Computed values

| compound | space group | theory | result |
|---|---|---|---|
| Sc3IrGa2AlGe2 | Amm2 | PBEsol | volume of the unit cell (18 atoms) 306.5 Å³ |
| Sr2Br3I | P-6m2, #187 | PET-OMAD-S+D3(BJ) (machine-learned potential) | volume of the unit cell 274.4 Å³; number of formula units Z 1; volume per atom 45.73 Å³ |
| CoAg6Cu5 | Immm, #71 | r²SCAN | volume of the unit cell (Z = 2) 347.4 Å³ |
| Ta2VC2 | R3m | r²SCAN | volume of the unit cell (hexagonal axes) 178.7 Å³; number of formula units Z 3 |
| LuPdZn | Pnma, #62 | r2SCAN+rVV10 | volume of the unit cell 218.3 Å³; number of formula units Z 4 |
| fergusonite yttrium niobate | - | PET-OMat-S (machine-learned potential) | volume of the unit cell 305.0 Å³; number of atoms in the cell 24; volume per atom 12.71 Å³ |
| ScHfP2 | R-3m, #166 | PET-MAD-S 1.6 (machine-learned potential) | volume of the unit cell (hexagonal axes) 219.1 Å³; number of atoms in the cell 12; volume per atom 18.25 Å³ |
| HfNb3N4 | P-6m2 | r²SCAN | volume of the unit cell (8 atoms) 86.96 Å³ |